Calculations on L12 FeNi₃ with DFT-LDA yield a net moment of 4.62 μB/formula unit.
With r2SCAN meta-GGA, we obtain for Be₂Co₂Sm [C2/m] (remark: 4f moments left out) a M_tot of 0.00 μB per formula unit.
With r2SCAN meta-GGA, we obtain for GeTi [Fm3̄m] a magnetic moment of 0.00 μB per formula unit.
With TM, we obtain for CrSe [P63/mmc] a M_tot per f.u. of 3.68 Bohr magnetons.
With B3LYP, we obtain for C₃GaSi₂₈ [I4̄3m] a M_tot per f.u. of 0.00 Bohr magnetons.
Calculations on AgCoW₄ [R3̄m] with DFT (PBEsol) yield a magnetic moment of 0.38 μB per formula unit.
Calculations on BaGa₃In₆Ir₂ [P6/mmm] with r2SCAN meta-GGA yield a total spin moment of 0.00 μB per formula unit.
With r2SCAN meta-GGA, we obtain for MnPt [Amm2] (remark: not the ground state) a net magnetic moment of 4.35 μB per formula unit.
With optB86b-vdW, we obtain for BaCaSn [Pnma] a magnetic moment per formula unit of 0.00 μB.
Calculations on Cr₃GaLi₄O₈ [P2/m] with r²SCAN+U yield a net moment of 0.00 μB/formula unit.
With HSE06 hybrid DFT, we obtain for GeSb₄SnZn₂ [I4̄] a magnetic moment of 0.00 μB/formula unit.
Calculations on La₂Rh₇ [R3̄m] with r2SCAN meta-GGA yield a total magnetic moment per formula unit of 0.00 μB.